Simulation summary

Mg2Cu3Zn in R-3m, rhombohedral was studied in r2SCAN, where its energy above the convex hull equals 0.0 meV/atom, its cohesive energy (E_coh) equals 2.94 eV/atom, its electronic density of states at the Fermi level N(EF) equals 0.36 per eV per atom, its unenhanced Sommerfeld coefficient γ equals 5.16 mJ/(mol K²) and its ρ equals 5.84 g/cc.
Within r2SCAN, PrMnSi in P4/nmm, tetragonal is found to have an energy above the convex hull of 0.0 meV/atom, an electronic density of states at the Fermi level N(EF) of 0.54 per eV per atom, an unenhanced Sommerfeld coefficient γ of 3.84 mJ/(mol K²), a ρ of 5.78 g/cc and a total magnetic moment without the 4f contribution of 0.66 μB per formula unit.
Sr2CePaAs4 in P2/m was studied in r2SCAN+rVV10, where its energy above the convex hull equals 11 meV/atom, its cohesive energy (E_coh) equals 4.91 eV/atom, its electronic density of states at the Fermi level N(EF) equals 0.26 per eV per atom, its unenhanced Sommerfeld coefficient γ equals 4.88 mJ/(mol K²), its ρ equals 6.19 g/cc and its formation enthalpy with spin-orbit coupling equals -1.499 eV/atom.
TbAsSe in Pnma was studied in r2SCAN, where its energy above the convex hull equals 0.0 meV/atom, its electronic density of states at the Fermi level N(EF) equals 0.005 per eV per atom, its unenhanced Sommerfeld coefficient γ equals 0.033 mJ/(mol K²) and its ρ equals 7.69 g/cc.